Calculated properties

When AuV (P4/nmm) (at 8 GPa) is calculated with PBEsol+DMFT, the electronic heat capacity coefficient γ is 14.842 mJ/(mol K²).

We ran PBEsol+DMFT on ordered RuGe0.5Sn0.5 (P4/mmm) and found that its electronic heat capacity coefficient γ is 1.040 mJ/(mol K²).